{"compound": "high-pressure orthorhombic iron tetraphosphide", "method": "HSE06 with spin-orbit coupling", "Rashba character of the spin texture around the valence band maximum in HSE06 [%]": 0.00}